First-principles data

Within r²SCAN+rVV10, Mg₃BiSb₅ (space group I2₁2₁2₁) is found to have a formation energy ΔE_cp relative to the most competing phases of 60 meV atom⁻¹.
Pd6Ag5S (space group Immm) was studied in DFT-r2SCAN, where its average Bader charge of Pd equals -0.03 e, its average Bader charge of Ag equals 0.10 e and its average Bader charge of S equals -0.34 e.